DFT results

We ran DFT-r2SCAN on electron self-trapping in InAl$_3$As$_4$ (space group P$\bar{4}$3m) (remark: no self-trapped carrier was found) and found that its trapping energy is 0.00 eV.
We ran DFT-r2SCAN on a self-localized hole in InGaO$_3$ (space group R$\bar{3}$) and found that its trapping energy is 0.46 eV, its energy level above the valence band maximum is 1.62 eV and its lattice distortion energy is 1.16 eV.
We ran DFT-r2SCAN on electron self-trapping in calcium ferrite-type SrIn$_2$O$_4$ (remark: no self-trapped carrier was found) and found that its trapping energy is 0.00 eV.
When a self-localized hole in MgSnAsP (space group I2$_1$2$_1$2$_1$) is calculated with r2SCAN+rVV10 (remark: no self-trapped carrier was found), the trapping energy is 0.00 eV.
When a self-localized hole in Na$_2$CuH$_3$ (space group Cmce) is calculated with DFT-r2SCAN, the trapping energy is 0.16 eV.
When electron self-trapping in chalcopyrite InGaAs$_2$ is calculated with r2SCAN+rVV10 (remark: no self-trapped carrier was found), the trapping energy is 0.00 eV.
We ran DFT-r2SCAN on a self-localized hole in SrAgP (space group P6$_3$/mmc) (remark: no self-trapped carrier was found) and found that its trapping energy is 0.00 eV.
When a self-trapped hole in ZnSO4 (space group Pnma) is calculated with DFT-r2SCAN (remark: By its imaginary polar vibration the perfect crystal would distort at 0 K, and these numbers are for the undistorted form), the trapping energy is 0.97 eV, the energy level above the valence band maximum is 2.72 eV, the lattice distortion energy is 1.75 eV and the hopping barrier is 0.29 eV.
We ran r2SCAN+rVV10 on electron self-trapping in S$_2$I$_2$O$_{11}$ (space group P2$_1$/c) and found that its trapping energy is 1.00 eV, its trap level below the conduction band edge is 2.40 eV, its lattice distortion energy is 1.40 eV and its hopping barrier is 0.44 eV.
We ran DFT-r2SCAN on electron self-trapping in NaAgZnF$_4$ (space group Imma) (remark: no self-trapped carrier was found) and found that its trapping energy is 0.00 eV.
We ran DFT-r2SCAN on electron self-trapping in Rb$_2$NaAl$_6$F$_{21}$ (space group C2) (remark: By its imaginary polar vibration the perfect crystal would distort at 0 K, and these numbers are for the undistorted form) and found that its trapping energy is 0.14 eV, its trap level below the conduction band edge is 5.17 eV and its lattice distortion energy is 5.03 eV.
When a self-trapped hole in InGa3N4 (space group P-43m) is calculated with DFT-r2SCAN (remark: no self-trapped carrier was found), the trapping energy is 0.00 eV.
When a self-trapped electron in Ba2Zr7O16 (space group R-3) is calculated with DFT-r2SCAN, the trapping energy is 0.23 eV, the trap level below the conduction band edge is 0.94 eV and the lattice distortion energy is 0.71 eV.
We ran DFT-r2SCAN on a self-localized hole in O-form P$_2$O$_5$ and found that its trapping energy is 1.31 eV, its energy level above the valence band maximum is 3.01 eV, its lattice distortion energy is 1.70 eV and its hopping barrier is 0.14 eV.
When a self-localized hole in Ag$_2$GaAlS$_4$ (space group I$\bar{4}$) is calculated with DFT-r2SCAN (remark: no self-trapped carrier was found), the trapping energy is 0.00 eV.
When electron self-trapping in InSiO$_3$ (space group P$\bar{3}$1m) is calculated with DFT-r2SCAN (remark: no self-trapped carrier was found), the trapping energy is 0.00 eV.